Computed values

Crystal & Symmetry & Method & Remark & Result \\
\hline
technetium trifluoride & R$\bar{3}$c & r2SCAN & - & site magnetic moment (max.) 1.24 μ_B; unsigned degree of spin polarisation at E$_F$ 0.0 % \\
Rb2CaNiH6 & Fm-3m & r2SCAN & - & site magnetic moment (max.) 1.28 μ_B; saturation magnetisation μ_0M_s 0.00 T; FM stabilisation energy against the most favourable competing order -35 meV per magnetic atom \\
La5FeGe3 & P63/mcm & r2SCAN & - & site magnetic moment (max.) 2.44 μ_B; saturation magnetisation μ_0M_s 0.05 T; unsigned degree of spin polarisation at E$_F$ 80 %; FM stabilisation energy against the most favourable competing order 90 meV per magnetic atom \\
MnFeO$_2$ & C2/m & r2SCAN+U & - & site magnetic moment (max.) 4.23 μ_B; FM stabilisation energy against the most favourable competing order -69.3 meV per magnetic atom \\
AgCuF$_6$ & R$\bar{3}$ & r2SCAN & - & site magnetic moment (max.) 1.06 μ_B; saturation magnetisation μ_0M_s 0.00 T \\
KNi2Se2 & I4/mmm & r2SCAN+rVV10 & - & site magnetic moment (max.) 0.94 μ_B; saturation magnetisation μ_0M_s 0.27 T; unsigned degree of spin polarisation at E$_F$ 26 %; FM stabilisation energy against the most favourable competing order 9 meV per magnetic atom \\
Eu(OH)Br$_2$ & Pmmn & r2SCAN & the magnetic order is undecided & site magnetic moment (max.) 6.09 μ_B; saturation magnetisation μ_0M_s 0.64 T; unsigned degree of spin polarisation at E$_F$ 100 %; FM stabilisation energy against the most favourable competing order 1 meV per magnetic atom \\
LiVO(PO4) & Cmme & r2SCAN+U & the magnetic order is undecided & site magnetic moment (max.) 0.71 μ_B; saturation magnetisation μ_0M_s 0.00 T; FM stabilisation energy against the most favourable competing order 0.0 meV per magnetic atom \\